First-principles data

1. Ti₅In₆ [#71]: r²SCAN (remark: metallic, and in good metals electrons carry most of the heat) bulk over shear modulus 2.05, longitudinal sound speed 4.47 km/s, transverse sound speed 2.43 km/s, mean sound speed 2.71 km/s, Debye temperature 297 K, minimum lattice thermal conductivity 0.70 W/(m K)
2. ordered Mg₀.₂₅Cd₀.₇₅Te [#38], n-type conduction: HSE06 with spin–orbit coupling highest power factor over relaxation time (300 K) 1.4 ×10¹⁰ W/(m K² s), highest power factor over relaxation time (600 K) 3.8 ×10¹⁰ W/(m K² s), highest power factor over relaxation time (900 K) 6.7 ×10¹⁰ W/(m K² s)
3. ScNi4Ge2 [P42/mnm], (100) surface, no spin: r²SCAN surface energy 1.87 J/m²
4. TiTaNb₂C₃ [#160], (112̄0)-oriented surface, 7.8 Å film: rMS-RPBEl density of states within about 0.2 eV of the Fermi level 0.575 states/eV per atom
5. Ag2HgGeSe4 [I-42m]: r2SCAN+rVV10 mean Bader basin volume (Ag) 23.3 Å³, mean Bader basin volume (Hg) 27.1 Å³, mean Bader basin volume (Ge) 16.3 Å³, mean Bader basin volume (Se) 29.7 Å³
6. sodium tetrahydroxocuprate(II) (Na₂Cu(OH)₄) [#33]: r²SCAN effective density of valence states at 300 K 1.2e+20 per cm³, distance to the next valence band of its spin 0.00 eV, distance to the valence top of the other spin 0.70 eV
7. Cu₄Cd₃GeBi₄ [#215]: vdW-DF3-opt1 density of states within about 0.4 eV of the Fermi level 0.352 states/eV per atom
8. diselenium pentoxide (Se₂O₅) [#14]: r2SCAN+D4 density 3.67 g/cm³, energy above competing phases 77 meV/atom
9. CuIr2O6 [P42/mnm]: r2SCAN+U largest spin moment within a sphere 0.73 μB, best other order less best altermagnet -11 meV per magnetic atom
10. La₃Ga₃Al [#12]: r²SCAN mean Bader charge (La) 1.24 e, mean Bader charge (Ga) -1.38 e, mean Bader charge (Al) 0.43 e
11. TaV₂CN₂ [#8]: HSE06 density of states within about 0.2 eV of the Fermi level 0.527 states/eV per atom
12. Bi2ZnS4 [C2/m]: r²SCAN elastic constant (C11) 54.5 GPa, elastic constant (C12) 11.2 GPa, elastic constant (C13) 26.5 GPa, elastic constant (C22) 71.5 GPa, elastic constant (C23) 21.8 GPa, elastic constant (C33) 39.7 GPa
13. Sr₂TiF₇ [#14]: r2SCAN+U site moments (Ti) 0.73 μB
14. LaRu₂GeC [#63]: r²SCAN elastic constant (C11) 221 GPa, elastic constant (C12) 114 GPa, elastic constant (C13) 133 GPa, elastic constant (C22) 298 GPa, elastic constant (C23) 106 GPa, elastic constant (C33) 254 GPa
15. S-Sb-Se-Ge glass (31 at.% Sb, 25 at.% Se and 11 at.% Ge, balance S): r2SCAN+rVV10 (remark: a learned potential made the glass) harmonic heat capacity (100 K) 0.217 J/(g K), harmonic heat capacity (150 K) 0.262 J/(g K), harmonic heat capacity (200 K) 0.286 J/(g K), harmonic heat capacity (250 K) 0.299 J/(g K), harmonic heat capacity (300 K) 0.307 J/(g K), harmonic heat capacity (400 K) 0.316 J/(g K)
16. NaVH₃BP₂O₁₀ [#15]: r2SCAN+U mean Bader charge (Na) 0.91 e, mean Bader charge (V) 2.06 e, mean Bader charge (H) 0.64 e, mean Bader charge (B) 2.46 e, mean Bader charge (P) 3.89 e, mean Bader charge (O) -1.51 e